{"compound": "Ba3OS2", "space_group": "P-3m1", "method": "HSE06 hybrid DFT", "atomic volume [Å³/atom]": 28.4}
{"compound": "AcCdBiO", "space_group": "P4/nmm", "method": "r²SCAN+rVV10", "avg. Bader vol. (Ac) [Å^3]": 24.3, "avg. Bader vol. (Cd) [Å^3]": 22.4, "avg. Bader vol. (Bi) [Å^3]": 38.1, "avg. Bader vol. (O) [Å^3]": 15.0}
{"compound": "C14H12O4S", "space_group": "Cc", "method": "HSE06 hybrid DFT", "calculated smallest direct gap [eV]": 3.56, "calculated energy gap including spin-orbit interaction [eV]": 3.54}
{"compound": "Ga2TcCl6", "space_group": "Fm-3m", "method": "r2SCAN meta-GGA", "magnetization M [μB per atom]": 0.00}
{"compound": "C3H5N9", "space_group": "P-1", "method": "r²SCAN+rVV10", "calculated band gap Eg [eV]": 3.50}
{"compound": "Tl3AgZr2Se6", "space_group": "C2/m", "method": "r²SCAN+rVV10", "atomic volume [Å³/atom]": 26.0}
{"compound": "Ibam Ba2ZnSb2(110) on P3m1 CuScS2(11-20)", "method": "r²SCAN+rVV10 with HSE06 band edges", "valence band discontinuity ΔEv (positive if higher in Ba2ZnSb2) [eV]": 1.36, "conduction band discontinuity ΔEc (positive if higher in Ba2ZnSb2) [eV]": 0.13}
{"compound": "BaRuIn4", "space_group": "Pmma", "method": "r2SCAN meta-GGA", "Ru–In nearest-neighbor distance [Å]": 2.61, "Ba–Ru nearest-neighbor distance [Å]": 3.46}
{"compound": "Na4Ra3Sb4", "space_group": "Immm", "method": "r²SCAN+rVV10", "energy above the convex hull [meV/atom]": 0.0, "cohesive energy [eV/atom]": 2.79, "density ρ [g/cc]": 5.55, "formation energy with SOC [eV/atom]": -0.911}
{"compound": "Cs2ReO2S2", "space_group": "C2/c", "method": "r²SCAN+rVV10", "energy above the convex hull [meV/atom]": 47, "cohesive energy [eV/atom]": 4.56, "density ρ [g/cc]": 4.80, "formation energy with SOC [eV/atom]": -1.498}
{"compound": "Cs3Cd2PuCl9", "space_group": "P-3m1", "method": "r²SCAN+U", "max. atomic-sphere spin moment ms [μ_B]": 5.18}
{"compound": "C5H11CoNO7S", "space_group": "P21", "method": "r²SCAN+rVV10", "saturation magnetization [T]": 0.15}
{"compound": "Ca3PtN", "space_group": "Pnma", "method": "r2SCAN meta-GGA", "Ca–N nearest-neighbor distance [Å]": 2.41, "Ca–Pt nearest-neighbor distance [Å]": 2.95}
{"compound": "AlB2P2As", "space_group": "I-4m2", "system": "+2% (001) biaxial strain", "method": "r²SCAN-L", "atomic volume [Å³/atom]": 15.5}
{"compound": "CsTaB2O6", "space_group": "Pmn21", "method": "r2SCAN meta-GGA", "remark": "signs depend on the cell's orientation", "ionic contribution to the electro-optic coefficient r33 [pm/V]": -1.73, "ionic contribution to the electro-optic coefficient r13 [pm/V]": 1.26, "ionic contribution to the electro-optic coefficient r51 [pm/V]": -0.85, "ionic contribution to the electro-optic coefficient r42 [pm/V]": 0.54, "ionic contribution to the electro-optic coefficient r23 [pm/V]": 0.20}
{"compound": "Sr2ZnAl4Si3", "space_group": "P-4m2", "method": "r2SCAN meta-GGA", "average Bader charge of Sr [e]": 1.35, "average Bader charge of Zn [e]": -1.08, "average Bader charge of Al [e]": 1.29, "average Bader charge of Si [e]": -2.26}
{"compound": "LaMgSn2", "space_group": "I-42m", "system": "conduction electrons", "method": "r²SCAN + SOC", "remark": "The undoped crystal's own electrons and holes change the coefficient by 10 μV/K or more up to 10²¹ per cm³ at 300 K, up to 10²¹ at 600 K and up to 10²¹ at 900 K, and the second set's often at heavier doping and lower temperature too. Those values, of which some even have their sign reversed, hang on the overlap, and on giving electrons and holes the same relaxation time. r2SCAN can close a real gap. HSE06 gives these bands no gap", "Seebeck coefficient S at T = 300 K and doping concentration 1e+18 cm⁻³ [μV K⁻¹]": 4, "Seebeck coefficient S at T = 300 K and doping concentration 1e+19 cm⁻³ [μV K⁻¹]": 3, "Seebeck coefficient S at T = 300 K and doping concentration 1e+20 cm⁻³ [μV K⁻¹]": 2, "Seebeck coefficient S at T = 300 K and doping concentration 1e+21 cm⁻³ [μV K⁻¹]": -5}
{"compound": "PbCu2O2", "space_group": "C2/c", "system": "temperature: 300", "method": "derived from AMSET without the carriers' screening of phonons (r²SCAN's bands fitted to HSE06's, with spin-orbit coupling), and from the phonons' Boltzmann equation (r²SCAN+U)", "ZT_max (n-type, T = 900 K, κph scaled from 300 K)": 0.4}
{"compound": "Zr9S2 (110) [I41/amd] on top of RuAl2 (111) [Fddd]", "method": "r²SCAN+rVV10", "remark": "this method failed a lab check: work of separation", "work per unit area to separate the interface into two free surfaces [J/m2]": 3.54}
{"compound": "BaSb2O4", "space_group": "C2/m", "method": "r²SCAN+rVV10", "stiffness coefficient c11 [GPa]": 37.6, "stiffness coefficient c12 [GPa]": 13.0, "stiffness coefficient c13 [GPa]": 11.2, "stiffness coefficient c22 [GPa]": 114, "stiffness coefficient c23 [GPa]": 16.7, "stiffness coefficient c33 [GPa]": 26.2}
{"compound": "brownmillerite-type Ca2MnGaO5", "space_group": "Pnma", "system": "at T = 600 K", "method": "r²SCAN+U", "phonon frequency below which 50% of the heat is carried for a grain size of 100 nm [1/cm]": 81, "phonon frequency below which 90% of the heat is carried for a grain size of 100 nm [1/cm]": 402}
{"compound": "Pd3Al", "space_group": "I4/mcm", "method": "r2SCAN meta-GGA", "cell length a [Å]": 5.366, "lattice constant c [Å]": 8.087}
{"compound": "ZnMnSnO4", "space_group": "P4122", "method": "r²SCAN+U", "Sn–O nearest-neighbor distance [Å]": 1.98, "Zn–O nearest-neighbor distance [Å]": 2.11, "Mn–O nearest-neighbor distance [Å]": 2.16}
{"compound": "Sc2MgH2", "space_group": "I4/mmm", "method": "r2SCAN meta-GGA", "absolute value of the nuclear quadrupole coupling constant of magnesium [MHz]": 1.53, "highest ν_NQR(Mg) [MHz]": 0.459, "EFG tensor eigenvalue Vzz for H [×10²¹ V/m²]": -0.28, "H quadrupolar asymmetry parameter ηQ": 0.00, "absolute value of the nuclear quadrupole coupling constant of hydrogen [MHz]": 0.019, "highest ν_NQR(H) [MHz]": 0.014}